Task: estimate the r2SCAN+rVV10 result for LiCd2GaSe4 (I-4).
Answer: incompressibility 47 GPa

Q: What does r²SCAN give for Cr2WO7 (Cm)?
A: The incompressibility is 168 GPa.